First-principles data

Calculations on monoclinic OsCuCl$_6$ (space group C2/m, monoclinic) (at 300 kelvin) with r2SCAN+rVV10 yield a median mean free path Λ of thermal energy carriers of 20 nm, a median group velocity of heat-carrying phonons of 2.3 km s⁻¹ and a median lifetime of the phonons responsible for heat conduction of 8.5 ps.

Calculations on Li2BaSiO4 (space group P63cm) (at 300 K) with r2SCAN meta-GGA yield a median mean free path Λ of thermal energy carriers of 6.0 nm, a median group velocity of heat-carrying phonons of 1.8 km s⁻¹ and a median lifetime of the phonons responsible for heat conduction of 3.3 ps.

Calculations on triclinic CrIn$_2$F$_6$ (space group P$\bar{1}$, triclinic) (at 300 kelvin) with r2SCAN+U yield a median mean free path Λ of thermal energy carriers of 5.7 nm, a median group velocity of heat-carrying phonons of 1.9 km s⁻¹ and a median lifetime of the phonons responsible for heat conduction of 2.9 ps.

With r2SCAN+U, we obtain for tetragonal MnSr$_2$SbO$_6$ (space group I4/m, tetragonal) (at 300 kelvin) a median mean free path Λ of thermal energy carriers of 19 nm, a median group velocity of heat-carrying phonons of 3.1 km s⁻¹ and a median lifetime of the phonons responsible for heat conduction of 5.8 ps.